Simulation summary

With r²SCAN+U, we obtain for BaCrSbO6 (P312) a mean atomic volume of 14.7 Å3/atom.